Simulation summary

compound & theory & remark & static permittivity of the film along the normal \\
\hline
Pd(111) (Fm-3m) covered by SiO2(10-10) (P3_221) & r²SCAN+rVV10 & this method missed its lab check & 4.60 \\